Calculated properties

With r²SCAN+rVV10, we obtain for Ga2TeSeS (space group Cc) (at 600 K) a median free path (heat carriers) of 32 nm, a median speed (heat carriers) of 1.8 km/s and a median lifetime (heat carriers) of 16 ps. With r²SCAN+rVV10, we obtain for orthorhombic Ca4AsNTe (space group Cmcm, No. 63) (at 300 kelvin) a median free path (heat carriers) of 15 nm, a median speed (heat carriers) of 2.8 km/s and a median lifetime (heat carriers) of 4.8 ps. With r²SCAN+rVV10, we obtain for trigonal Ba2HOBr (space group P3m1, No. 156) (at 600 kelvin) a median free path (heat carriers) of 11 nm, a median speed (heat carriers) of 1.6 km/s and a median lifetime (heat carriers) of 6.1 ps. Calculations on monoclinic MgAlO5P (space group P21/c, No. 14) (at 600 kelvin) with r2SCAN yield a median free path (heat carriers) of 31 nm, a median speed (heat carriers) of 3.8 km/s and a median lifetime (heat carriers) of 6.8 ps. With r2SCAN, we obtain for rhombohedral HfCr3GaSe8 (space group R3m, No. 160) (at 300 kelvin) a median free path (heat carriers) of 140 nm, a median speed (heat carriers) of 2.2 km/s and a median lifetime (heat carriers) of 57 ps. With r2SCAN, we obtain for rhombohedral AlInO3 (space group R-3, No. 148) (at 300 kelvin) a median free path (heat carriers) of 95 nm, a median speed (heat carriers) of 4.0 km/s and a median lifetime (heat carriers) of 20 ps. With r2SCAN, we obtain for orthorhombic GaScBa2O5 (space group Imma, No. 74) (at 600 kelvin) a median free path (heat carriers) of 8.2 nm, a median speed (heat carriers) of 2.7 km/s and a median lifetime (heat carriers) of 2.7 ps. With r²SCAN+rVV10, we obtain for rhombohedral GaGeS (space group R-3m, No. 166) (at 300 kelvin) a median free path (heat carriers) of 66 nm, a median speed (heat carriers) of 2.3 km/s and a median lifetime (heat carriers) of 29 ps.